{"compound": "SbTe2", "space_group": "Cmce, #64", "method": "r2SCAN+rVV10", "interband ε2 (3 eV)": 18, "interband ε2 (5 eV)": 3.9}
{"compound": "C14 MgCo2", "space_group": "P6_3/mmc, #194", "method": "DFT-r2SCAN", "interband ε2 (0.5 eV)": 113, "interband ε2 (0.75 eV)": 36, "interband ε2 (1 eV)": 26, "interband ε2 (1.25 eV)": 20, "interband ε2 (1.5 eV)": 18, "interband ε2 (2 eV)": 16}